Crystal; Symmetry; Functional; Result
BaSrZrTiO6; F-43m; PBEsol; "unit cell volume 531.1 Å³; number of formula units Z 4; volume per atom 13.28 Å³"
K2AgPdBr6; P21/c; r2SCAN+rVV10; "unit cell volume (20 atoms) 564.0 Å³; volume per atom 28.20 Å³"